DFT results

| formula | space group | case | functional | remark | result |
|---|---|---|---|---|---|
| LaRaTlF<sub>6</sub> | I4mm | - | r2SCAN, of the electrons alone, at long wavelengths | - | refractive index 1.606; linear birefringence 0.018 |
| Hf<sub>2</sub>NaNF<sub>6</sub> | C2/m | - | DFT-HSE06 | - | calculated smallest direct gap 5.46 eV; mass per unit volume 7.17 g/cm^3; energy above the convex hull of competing phases 82 meV per atom |
| In<sub>4</sub>Te<sub>4</sub>SeS | P3m1 | - | r2SCAN+rVV10 | - | formation energy from the elements -0.5 eV atom⁻¹ |
| TlGaTe<sub>2</sub> (thallium gallium telluride) | I4/mcm | - | r2SCAN+rVV10 | - | mass per unit volume 7.14 g/cm^3; energy above the convex hull of competing phases -74 meV per atom; E<sub>coh</sub> 3.02 eV atom⁻¹ |
| Lu<sub>4</sub>Ge<sub>2</sub>O | I4/mmm | - | DFT-r2SCAN | - | mean atomic volume 21 A^3/atom |
| KF2 | P4/mmm | - | DFT-PBE | - | mass per unit volume 2.31 g/cm^3; energy above the convex hull of competing phases 25 meV per atom; E<sub>coh</sub> 2.94 eV atom⁻¹ |
| YZr2As3 | P-3m1 | - | isotropic Eliashberg theory in PBEsol | - | T<sub>c</sub> (isotropic Migdal–Eliashberg) 0.5 K |
| GeSi grown at 700 °C with 50% Si and Ga doping of 10^19.85 cm⁻³ | - | - | VASP (PBEsol with hybrid band edges) | in holes, at the solubility limit | log₁₀(doping limit/cm⁻³) 19.88 |
| Zn3CdSe4 | P-43m | - | PET-OMAD-S (machine-learned potential) | - | aggregate shear-wave velocity V<sub>S</sub> 2.132 km s⁻¹; Debye temperature (elastic) 247.2 K |
| Al<sub>2</sub>RhOs | Fm-3m | - | r2SCAN+SOC | doubtful: it includes the strain energy of another functional's geometry | formation energy from the elements -0.8 eV atom⁻¹ |
| rutile hafnia | - | - | PET-OMat-S (machine-learned potential) | - | lowest zone-center optical phonon frequency (negative if imaginary) 94.22 cm⁻¹ |
| WMoF6 | P21/c | - | r2SCAN+U | - | mass per unit volume 5.75 g/cm^3 |
| rhombohedral cesium lead trifluoride | - | - | DFT-HSE06 | - | calculated band gap E<sub>g</sub> 4.7 eV |
| BeNa<sub>2</sub>H<sub>4</sub> | Fddd | - | r2SCAN+D3 | - | net spin moment 0.0 μB per atom |
| SnHg<sub>3</sub>F<sub>6</sub> | C2/m | - | r2SCAN+rVV10 | - | net spin moment 0.0 μB per atom |
| cubic strontium fluoride | - | -2.4% (001) biaxial strain | PBE+D3(BJ) | - | strain energy E<sub>s</sub> 8.288 meV per atom; average in-plane normal stress (+ tensile, − compressive) -3.346 GPa |